Calculated properties

## ThS2 [P-3m1], bands: hse06, direction: fastest, kelvin: 300, field: 100, length: 50
ensemble Monte Carlo (on r2SCAN's valleys corrected by HSE06) results
remark: with imaginary phonons left out, still rising where the simulation ends
electron peak velocity v_peak: 0.38 10⁷ cm/s

## ordered In0.5Al0.5Sb [No. 115], dysprosium substituting for indium, growth conditions most conducive to defect formation
r2SCAN+rVV10 with HSE06 band edges results
E_form (E_F at midgap): 1.88 eV

## TiWIr6 [P4/mmm]
r2SCAN results
electric field gradient (EFG) V_zz at titanium nuclei: -0.20 ×10²¹ V/m²
Ti quadrupolar asymmetry parameter η_Q: 0.00
unsigned quadrupole coupling constant (QCC) of Ti: 1.18 MHz
highest zero-field quadrupole resonance frequency of the Ti nuclei: 0.253 MHz
electric field gradient (EFG) V_zz at tungsten nuclei: 1.44 ×10²¹ V/m²
W quadrupolar asymmetry parameter η_Q: 0.00

## YNi2Sb [P63/mmc]
r2SCAN results
average Bader charge of Y: 1.69 e
average Bader charge of Ni: -0.63 e
average Bader charge of Sb: -0.43 e

## Ag2In2GeS6 [Cc], 300 K
r2SCAN results
phonon thermal conductivity: 0.64 W/(m K)
lattice thermal conductivity κ_pure of isotopically pure material: 0.64 W/(m K)
κ_L at 100 nm grain size: 0.46 W/(m K)
phonon thermal diffusivity D_ph: 0.40 mm²/s
C_V: 1.61 MJ/(m³ K)
heat-capacity-weighted mean anharmonic linewidth relative to frequency (%): 5.3

## GaAlN2 [R-3m], applied [0001]–[1-100] shear of +3%
HSE06 results
calculated bandgap energy: 3.51 eV

## Zr2CoPt [Amm2]
r2SCAN results
stiffness coefficient c44: 22.3 GPa
stiffness coefficient c55: 62.9 GPa
stiffness coefficient c66: 78.7 GPa

## zinc tungstate [P2/c]
HSE06 results
calculated bandgap energy: 4.39 eV